Calculated properties

| Formula | Space group | Functional | Remark | Formation enthalpy [eV atom⁻¹] |
|---|---|---|---|---|
| Au3 Mg1 | P6_3/mmc, #194 | DFT (r2SCAN) | - | -0.4 |
| Co2Al2Ge | P-3m1 | TM | - | -0.4 |
| Ge1 I6 Tl1 Y1 | P312, #149 | DFT (r2SCAN) | - | -1.2 |
| Cr1 Eu6 S14 Si2 | P3, #143 | DFT (r2SCAN) | - | -1.7 |
| I2 Nb1 O1 | C2, #5 | DFT-PBEsol | doubtful: it includes the strain energy of another functional's geometry | -1.5 |
| Al2 As2 Ga2 P1 Sb1 | Fmm2, #42 | DFT (r2SCAN) | - | -0.5 |
| Co2PdNi2 | R-3m | r2SCAN+rVV10 | doubtful: it includes the strain energy of another functional's geometry | 0.1 |
| P1 S4 Y5 | I4/m, #87 | DFT (r2SCAN) | - | -2.2 |